Calculated properties

With HSE06, we obtain for the Hf_Si defect in amorphous N-Si (42.9 at.% Si, balance N) (site-to-site average) (remark: this method failed its lab check in oxides; a learned potential made the glass; the carrier often lies away from the defect) a charge-state transition level (+1/0) referenced to the VBM of 0.49 eV, a charge-state transition level (+1/0) under the CBM of 3.72 eV, a charge-state transition level (0/−1) referenced to the VBM of 3.11 eV and a charge-state transition level (0/−1) under the CBM of 1.10 eV.
Calculations on interstitial Cu in amorphous SiO2 (mean over sites) with r²SCAN (remark: the same calculation in HSE06 failed its lab check; a learned potential made the glass) yield a charge-state transition level (+2/+1) referenced to the VBM of -0.10 eV, a charge-state transition level (+1/0) referenced to the VBM of 4.53 eV, a charge-state transition level (0/−1) referenced to the VBM of 4.67 eV and a charge-state transition level (+1/−1) referenced to the VBM of 4.60 eV.
With r²SCAN with HSE06 band edges, we obtain for the Zr_i defect in B2K2O6Zr (space group R-3m) (remark: further charges may be stable) a charge-state transition level (+1/0) referenced to the VBM of 4.78 eV and a charge-state transition level (+1/0) under the CBM of 0.52 eV.
Calculations on interstitial Y in alpha-YSF (space group P4/nmm) with r²SCAN with HSE06 band edges (remark: further charges may be stable) yield a charge-state transition level (+3/+2) referenced to the VBM of 2.07 eV, a charge-state transition level (+3/+2) under the CBM of 0.21 eV, a charge-state transition level (+2/+1) referenced to the VBM of 2.19 eV, a charge-state transition level (+2/+1) under the CBM of 0.09 eV, a charge-state transition level (+1/0) referenced to the VBM of 2.26 eV and a charge-state transition level (+1/0) under the CBM of 0.02 eV.
With r²SCAN, we obtain for the Ti_La defect in amorphous O0.6La0.2Al0.2 (site-to-site average) (remark: the same calculation in HSE06 failed its lab check; a learned potential made the glass) a charge-state transition level (+1/0) referenced to the VBM of 3.05 eV and a charge-state transition level (0/−1) referenced to the VBM of 3.91 eV.
With r²SCAN with HSE06 band edges, we obtain for the Hf_i defect in Ca6HfO8 (space group Fm-3m) (remark: further charges may be stable) a charge-state transition level (+4/+3) referenced to the VBM of 3.99 eV, a charge-state transition level (+4/+3) under the CBM of 1.86 eV, a charge-state transition level (+1/0) referenced to the VBM of 4.74 eV and a charge-state transition level (+1/0) under the CBM of 1.10 eV.
With r²SCAN with HSE06 band edges, we obtain for the N_O defect in FO4PZr (space group C2/c) (Wyck. 8f, x/a = 0.16, y/b = 0.01, z/c = 0.41) a charge-state transition level (+1/0) referenced to the VBM of 1.85 eV, a charge-state transition level (+1/0) under the CBM of 4.28 eV, a charge-state transition level (0/−1) referenced to the VBM of 2.79 eV and a charge-state transition level (0/−1) under the CBM of 3.34 eV.
Calculations on the V_Se defect in BaCu2Se2 (space group Pnma) (Wyckoff site 4c, atomic coordinates 0.34, 0.25, 0.46) with DD-RSH-CAM (remark: further charges may be stable) yield a charge-state transition level (+2/0) referenced to the VBM of 0.72 eV, a charge-state transition level (+2/0) under the CBM of 1.38 eV, a charge-state transition level (0/−1) referenced to the VBM of 1.78 eV and a charge-state transition level (0/−1) under the CBM of 0.32 eV.
With DD-RSH-CAM, we obtain for the P_S defect in diyttrium trisulfide (Y2S3) (space group Pnma) (Wyckoff site 4c, atomic coordinates 0.12, 0.25, 0.94) a charge-state transition level (+3/+1) referenced to the VBM of 0.70 eV, a charge-state transition level (+3/+1) under the CBM of 0.96 eV, a charge-state transition level (+1/−1) referenced to the VBM of 1.40 eV and a charge-state transition level (+1/−1) under the CBM of 0.26 eV.
With PBE0, we obtain for the Zr_Al–Ti_Al pair in wurtzite aluminium nitride (space group P63mc) a charge-state transition level (+2/+1) referenced to the VBM of 3.19 eV, a charge-state transition level (+1/0) referenced to the VBM of 4.47 eV, a charge-state transition level (0/−1) referenced to the VBM of 5.11 eV and a charge-state transition level (−1/−2) referenced to the VBM of 5.90 eV.
Calculations on the H_i defect in ordered Hg0.25Cd0.75Te (space group P-43m) with r²SCAN+rVV10 with HSE06 band edges (remark: further charges may be stable) yield a charge-state transition level (+1/−1) referenced to the VBM of 1.08 eV and a charge-state transition level (+1/−1) under the CBM of 0.04 eV.
With r²SCAN+rVV10 with HSE06 band edges, we obtain for the V_Au defect in Au2O10Se3 (space group Cmc21) a charge-state transition level (+1/−1) referenced to the VBM of 1.90 eV and a charge-state transition level (+1/−1) under the CBM of 0.77 eV.
Calculations on the Cu_i defect in β-salt of tartar with DD-RSH-CAM (remark: further charges may be stable) yield a charge-state transition level (+1/−1) referenced to the VBM of 6.31 eV and a charge-state transition level (+1/−1) under the CBM of 2.67 eV.
Calculations on Cr on Mo's site in 3R-MoSeS (space group R3m) with r²SCAN+rVV10 with HSE06 band edges yield a charge-state transition level (0/−1) referenced to the VBM of 0.80 eV, a charge-state transition level (0/−1) under the CBM of 0.57 eV, a charge-state transition level (−1/−2) referenced to the VBM of 1.29 eV and a charge-state transition level (−1/−2) under the CBM of 0.08 eV.
With r²SCAN with HSE06 band edges, we obtain for the W_As defect in As2CaO6 (space group P-31m) (remark: further charges may be stable) a charge-state transition level (+1/0) referenced to the VBM of 3.68 eV and a charge-state transition level (+1/0) under the CBM of 2.03 eV.
Calculations on the Si_Ga defect in Ga2Ru (space group Fddd) with DD-RSH-CAM yield a charge-state transition level (+1/0) referenced to the VBM of 0.32 eV and a charge-state transition level (+1/0) under the CBM of 0.00 eV.